{"compound": "Ta4Nb2Sn3C3", "space_group": "C2/c, #15", "method": "r2SCAN", "volume [Å³/atom]": 16}
{"compound": "Y6As2TeS3", "space_group": "C2/m, #12", "method": "r2SCAN", "formation energy [eV/atom]": -2.0}
{"compound": "CuScSnS3", "space_group": "Pnma, #62", "method": "r2SCAN", "r2SCAN gap without the coupling [eV]": 1.66}
{"compound": "Y2AuCu", "space_group": "Amm2, #38", "method": "PBEsol", "calculated band gap [eV]": 0.0}
{"compound": "C4H14CoN2O6P2", "space_group": "C2/c", "method": "r²SCAN+rVV10", "mean Bader basin volume (N) [Å³]": 11.0, "mean Bader basin volume (H) [Å³]": 5.8, "mean Bader basin volume (Co) [Å³]": 11.9, "mean Bader basin volume (C) [Å³]": 7.9, "mean Bader basin volume (P) [Å³]": 3.7, "mean Bader basin volume (O) [Å³]": 18.1}
{"compound": "Y3PtIn3Sn2", "space_group": "P-62m, #189", "method": "r2SCAN", "volume [Å³/atom]": 24}
{"compound": "Zn2SnSiAs4", "space_group": "I-42m, #121", "method": "r²SCAN shifted to the HSE06 gap", "calculated onset above band gap [eV]": 0.11, "onset of direct absorption at 10 per μm [eV]": 1.88, "direct absorption at 589 nm [per μm]": 16, "efficiency of an ideal solar cell 0.5 μm thick by direct absorption [%]": 22.3}
{"compound": "CeOI2", "space_group": "R3m, #160", "method": "r²SCAN+rVV10 shifted to the HSE06 gap", "calculated onset above band gap [eV]": 0.06, "onset of direct absorption at 10 per μm [eV]": 1.15, "direct absorption at 589 nm [per μm]": 34, "efficiency of an ideal solar cell 0.5 μm thick by direct absorption [%]": 29.1}
{"compound": "ScPd2Si2", "space_group": "Cmc21, #36", "method": "r2SCAN", "electrons per atom (filled shells, Sc 3d)": 1.9, "band centre from the Fermi level (filled shells, Sc 3d) [eV]": -2.01, "electrons per atom (filled shells, Pd 4d)": 9.2, "band centre from the Fermi level (filled shells, Pd 4d) [eV]": -4.18, "electrons per atom (filled shells, Si 3p)": 3.0, "band centre from the Fermi level (filled shells, Si 3p) [eV]": -3.89}
{"compound": "YTiZn4", "space_group": "F-43m, #216", "method": "r2SCAN", "volume [Å³/atom]": 17}
{"compound": "Ba3V2N4", "space_group": "Imma, #74", "method": "r2SCAN", "mean Bader basin volume (Ba) [Å³]": 33.7, "mean Bader basin volume (V) [Å³]": 8.7, "mean Bader basin volume (N) [Å³]": 16.6}
{"compound": "CeSeS", "space_group": "Immm, #71", "method": "HSE06", "calculated band gap [eV]": 0.0}